Fe<sub>2</sub>Ir [I4/mmm, tetragonal]
functional: DFT-r2SCAN
unit cell volume (6 atoms): 77.70 Å³

tetradymite Bi<sub>2</sub>STe<sub>2</sub>
functional: DFT (LDA)
unit cell volume (hexagonal axes, Z = 3): 448.1 Å³
volume per atom: 29.87 Å³

Hf<sub>2</sub>S<sub>8</sub>TiZr [I-42m, tetragonal]
functional: DFT-PBEsol
unit cell volume (24 atoms): 471.1 Å³

NaBa4Sb3O12 [Im-3m]
functional: DFT-HSE06
unit cell volume: 569.2 Å³
number of atoms in the cell: 40

MoSe<sub>4</sub>W [P3m1, trigonal]
functional: GFN1-xTB (tight binding)
unit cell volume: 111.3 Å³
number of atoms in the cell: 6

AlKS<sub>4</sub>Zn<sub>2</sub> [I-42m, tetragonal]
functional: PET-MAD-S 1.6+D3(BJ) (machine-learned potential)
unit cell volume (16 atoms): 345.6 Å³

S<sub>6</sub>Ta<sub>2</sub>V [Cm, monoclinic]
functional: r2SCAN+rVV10
unit cell volume (Z = 2): 345.4 Å³
volume per atom: 19.19 Å³

O<sub>2</sub>Ti (anatase)
functional: rigid-ion Morse (force field)
unit cell volume (12 atoms): 137.0 Å³

PtRh<sub>2</sub>Zn [I4/mmm, tetragonal]
functional: DFT-r2SCAN
unit cell volume: 112.0 Å³
number of formula units Z: 2
volume per atom: 14.00 Å³

As<sub>2</sub>Mg<sub>2</sub>Zn [P3m1, trigonal]
functional: DFT-PBEsol
unit cell volume: 99.01 Å³
number of atoms in the cell: 5

K3Li2Be6F17 [R3]
functional: DFT-r2SCAN
unit cell volume (hexagonal axes): 1022 Å³
number of atoms in the cell: 84

Ge<sub>2</sub>HfIr [P4/nmm, tetragonal]
functional: DFT-r2SCAN
unit cell volume (Z = 2): 136.2 Å³

GaNiS<sub>2</sub> [R3m, rhombohedral]
functional: DFT-r2SCAN
unit cell volume (hexagonal axes): 211.3 Å³
number of atoms in the cell: 12

C<sub>2</sub>InZnZr<sub>4</sub> [Amm2, orthorhombic]
functional: SevenNet-l3i5 (machine-learned potential)
unit cell volume (Z = 2): 286.4 Å³
volume per atom: 17.90 Å³

MoSi2-type PdTi<sub>2</sub>
functional: PET-MAD-S 1.6 (machine-learned potential)
unit cell volume: 95.79 Å³
number of atoms in the cell: 6

La<sub>2</sub>MnO<sub>6</sub>Sr [Pnma, orthorhombic]
functional: r2SCAN+U
unit cell volume (Z = 4): 554.4 Å³
volume per atom: 13.86 Å³

HgMg<sub>5</sub>O<sub>6</sub> [Cmmm, orthorhombic]
functional: TPSS
unit cell volume: 256.5 Å³
number of atoms in the cell: 24

SiOS3 [P31]
functional: DFT-r2SCAN
unit cell volume: 387.9 Å³
number of formula units Z: 3

AsGa<sub>4</sub>N<sub>2</sub>P [I-4, tetragonal]
functional: DFT-r2SCAN
unit cell volume (Z = 2): 251.5 Å³

Ir<sub>5</sub>Ni<sub>24</sub> [I-43m, cubic]
functional: DFT-r2SCAN
unit cell volume (Z = 2): 654.8 Å³
volume per atom: 11.29 Å³

monoclinic BiO<sub>3</sub>Sr
functional: DFT-PBEsol
unit cell volume: 308.0 Å³
number of formula units Z: 4

BaNb<sub>2</sub>O<sub>6</sub> [P6<sub>3</sub>/mcm, hexagonal]
functional: DFT-r2SCAN
unit cell volume: 280.8 Å³
number of formula units Z: 2
volume per atom: 15.60 Å³

Cu<sub>2</sub>O<sub>4</sub>Y [I4<sub>1</sub>/a, tetragonal]
functional: SevenNet-0 (machine-learned potential)
unit cell volume: 313.5 Å³
number of formula units Z: 4

NbV3Se6Te2 [P3m1]
functional: r2SCAN+D3(BJ)
unit cell volume (Z = 1): 265.9 Å³